Computed values

Within HSE06, La<sub>Al</sub>-Ge<sub>Al</sub> in alpha-alumina (R-3c) (remark: some electrons of Ge_Al–La_Al(-3) may be the host's own) is found to have a metastable transition level above valence band (-2/-3) of 7.36 eV and a metastable transition level below conduction band (-2/-3) of 0.75 eV.

Within HSE06, V<sub>O</sub>-Ga<sub>Zn</sub> in wurtzite zinc oxide is found to have a metastable transition level above valence band (+3/+2) of 1.71 eV, a metastable transition level below conduction band (+3/+2) of 0.82 eV, a metastable transition level above valence band (+2/+1) of 0.81 eV and a metastable transition level below conduction band (+2/+1) of 1.72 eV.

Within HSE06, N on O's site next to Nb on Sn's site in rutile SnO2 (P42/mnm) (remark: N_O–Nb_Sn(+6) may not be converged; the host may rearrange around N_O–Nb_Sn(+6)) is found to have a metastable transition level above valence band (+6/+5) of 0.96 eV and a metastable transition level below conduction band (+6/+5) of 1.88 eV.

Ti on Hf's site next to interstitial H in HfO2 (Pca21) was studied in r2SCAN (remark: some electrons of Ti_Hf–H_i(-6) may be the host's own; Ti_Hf–H_i(-6) may not be converged), where its metastable transition level above valence band (-5/-6) equals 4.92 eV.

H<sub>i</sub>-C<sub>N</sub> in wurtzite aluminum nitride was studied in r2SCAN, where its metastable transition level above valence band (+3/+2) equals -0.76 eV and its metastable transition level above valence band (-1/-2) equals 2.73 eV.

Within HSE06, Y<sub>Zr</sub>-Y<sub>Zr</sub> in monoclinic zirconia (P2<sub>1</sub>/c) is found to have a metastable transition level above valence band (0/-1) of 1.52 eV, a metastable transition level below conduction band (0/-1) of 3.69 eV, a metastable transition level above valence band (-1/-2) of 0.75 eV and a metastable transition level below conduction band (-1/-2) of 4.46 eV.

Within HSE06, Si<sub>In</sub>-C<sub>O</sub> in bixbyite indium oxide (Ia-3) (remark: the host may rearrange around C_O–Si_In(+7); C_O–Si_In(+7) may not be converged) is found to have a metastable transition level above valence band (+7/+6) of 1.36 eV and a metastable transition level below conduction band (+7/+6) of 1.25 eV.

Within HSE06, F on O's site next to Ti on Hf's site in HfSiO4 (I41/amd) is found to have a metastable transition level above valence band (-1/-2) of 7.12 eV, a metastable transition level below conduction band (-1/-2) of 0.12 eV, a metastable transition level above valence band (-2/-3) of 6.15 eV and a metastable transition level below conduction band (-2/-3) of 1.09 eV.